Computed values

crystal & symmetry & theory & remark & result \\
\hline
bismuth copper molybdenum oxide BiCuMo$_{2}$O$_{8}$ & P1 & HSE06 + spin-orbit coupling & - & largest principal value of the undoped σ/τ tensor at 900 K 0.00080 ×10¹⁸ per Ω m s; undoped electrical conductivity over relaxation time along the second principal axis at 900 K 0.00052 ×10¹⁸ per Ω m s; smallest eigenvalue of the σ/τ tensor at zero doping and 900 K 0.00031 ×10¹⁸ per Ω m s \\
ordered In$_{0.875}$Ga$_{0.125}$P & F$\bar{4}$3m & r2SCAN + spin-orbit coupling & The undoped crystal's own electrons and holes change the coefficient by 10 μV/K or more up to 10¹⁸ per cm³ at 900 K, and the second set's often at heavier doping and lower temperature too. Those values hang on the gap, and on giving electrons and holes the same relaxation time. r2SCAN usually makes a gap too narrow. HSE06 gives these bands a gap of 1.42 eV & intrinsic conductivity per unit relaxation time (σ/τ) at T = 600 K 0.00021 ×10¹⁸ per Ω m s; intrinsic conductivity per unit relaxation time (σ/τ) at T = 900 K 0.011 ×10¹⁸ per Ω m s \\
silver gold fluoride AgAuF$_{4}$ & I4/mcm & r2SCAN + spin-orbit coupling & The undoped crystal's own electrons and holes change the coefficient by 10 μV/K or more up to 10¹⁹ per cm³ at 900 K, and the second set's often at heavier doping and lower temperature too. Those values hang on the gap, and on giving electrons and holes the same relaxation time. r2SCAN usually makes a gap too narrow. HSE06 gives these bands a gap of 2.66 eV; The holes are so heavy that they may hop rather than move in bands, which the calculation assumes & intrinsic conductivity per unit relaxation time (σ/τ) at T = 600 K 6.7e-05 ×10¹⁸ per Ω m s; intrinsic conductivity per unit relaxation time (σ/τ) at T = 900 K 0.0061 ×10¹⁸ per Ω m s \\
PtSnS4 & P2/m & HSE06 + spin-orbit coupling & - & intrinsic conductivity per unit relaxation time (σ/τ) at T = 900 K 0.00017 ×10¹⁸ per Ω m s \\
MoCr2Si6 & C222 & r2SCAN + spin-orbit coupling & The undoped crystal's own electrons and holes change the coefficient by 10 μV/K or more up to 10¹⁹ per cm³ at 600 K and up to 10²⁰ at 900 K, and the second set's often at heavier doping and lower temperature too. Those values hang on the gap, and on giving electrons and holes the same relaxation time. HSE06 gives these bands a gap of 1.10 eV & σ$_{a}$/τ (undoped, 300 K) 0.00082 ×10¹⁸ per Ω m s; σ$_{a}$/τ (undoped, 600 K) 0.15 ×10¹⁸ per Ω m s; σ$_{a}$/τ (undoped, 900 K) 1.1 ×10¹⁸ per Ω m s; intrinsic b-axis conductivity per unit relaxation time (σ$_{b}$/τ) at T = 300 K 0.00072 ×10¹⁸ per Ω m s; intrinsic b-axis conductivity per unit relaxation time (σ$_{b}$/τ) at T = 600 K 0.12 ×10¹⁸ per Ω m s; intrinsic b-axis conductivity per unit relaxation time (σ$_{b}$/τ) at T = 900 K 0.86 ×10¹⁸ per Ω m s \\
ordered ZnTe$_{0.8}$Se$_{0.2}$ & P3m1 & HSE06 + spin-orbit coupling & - & σ$_{a}$/τ (undoped, 600 K) 2e-05 ×10¹⁸ per Ω m s; σ$_{a}$/τ (undoped, 900 K) 0.0018 ×10¹⁸ per Ω m s \\
Ag$_{2}$CdGeTe$_{2}$Se$_{2}$ & C2 & HSE06 + spin-orbit coupling & - & intrinsic conductivity per unit relaxation time (σ/τ) at T = 600 K 0.0045 ×10¹⁸ per Ω m s; intrinsic conductivity per unit relaxation time (σ/τ) at T = 900 K 0.074 ×10¹⁸ per Ω m s \\
ordered In$_{0.75}$Al$_{0.25}$N & Cm & HSE06 + spin-orbit coupling & - & largest principal value of the undoped σ/τ tensor at 900 K 0.0011 ×10¹⁸ per Ω m s; undoped electrical conductivity over relaxation time along the second principal axis at 900 K 0.0010 ×10¹⁸ per Ω m s; smallest eigenvalue of the σ/τ tensor at zero doping and 900 K 0.00098 ×10¹⁸ per Ω m s \\
lutetium gold germanide LuAuGe & P6$_{3}$mc & r2SCAN + spin-orbit coupling & The undoped crystal's own electrons and holes change the coefficient by 10 μV/K or more up to 10²⁰ per cm³ at 300 K, up to 10²⁰ at 600 K and up to 10²⁰ at 900 K, and the second set's often at heavier doping and lower temperature too. Those values, of which some even have their sign reversed, hang on the overlap, and on giving electrons and holes the same relaxation time. r2SCAN can close a real gap & intrinsic conductivity per unit relaxation time (σ/τ) at T = 300 K 31 ×10¹⁸ per Ω m s; intrinsic conductivity per unit relaxation time (σ/τ) at T = 600 K 35 ×10¹⁸ per Ω m s; intrinsic conductivity per unit relaxation time (σ/τ) at T = 900 K 41 ×10¹⁸ per Ω m s \\
BaAg$_{2}$SnSe$_{3}$S & P1 & r2SCAN + spin-orbit coupling & The undoped crystal's own electrons and holes change the coefficient by 10 μV/K or more up to 10¹⁸ per cm³ at 600 K and up to 10¹⁹ at 900 K, and the second set's often at heavier doping and lower temperature too. Those values hang on the gap, and on giving electrons and holes the same relaxation time. r2SCAN usually makes a gap too narrow. HSE06 gives these bands a gap of 0.98 eV & largest principal value of the undoped σ/τ tensor at 300 K 5.7e-05 ×10¹⁸ per Ω m s; largest principal value of the undoped σ/τ tensor at 600 K 0.023 ×10¹⁸ per Ω m s; largest principal value of the undoped σ/τ tensor at 900 K 0.21 ×10¹⁸ per Ω m s; undoped electrical conductivity over relaxation time along the second principal axis at 300 K 4.8e-05 ×10¹⁸ per Ω m s; undoped electrical conductivity over relaxation time along the second principal axis at 600 K 0.019 ×10¹⁸ per Ω m s; undoped electrical conductivity over relaxation time along the second principal axis at 900 K 0.18 ×10¹⁸ per Ω m s \\
Ge$_{3}$TeSe$_{2}$ & P3m1 & r2SCAN + spin-orbit coupling & The undoped crystal's own electrons and holes change the coefficient by 10 μV/K or more up to 10¹⁸ per cm³ at 600 K and up to 10¹⁹ at 900 K, and the second set's often at heavier doping and lower temperature too. Those values, of which some even have their sign reversed, hang on the gap, and on giving electrons and holes the same relaxation time. r2SCAN usually makes a gap too narrow. HSE06 gives these bands a gap of 0.55 eV & intrinsic conductivity per unit relaxation time (σ/τ) at T = 300 K 0.00085 ×10¹⁸ per Ω m s; intrinsic conductivity per unit relaxation time (σ/τ) at T = 600 K 0.15 ×10¹⁸ per Ω m s; intrinsic conductivity per unit relaxation time (σ/τ) at T = 900 K 1.1 ×10¹⁸ per Ω m s \\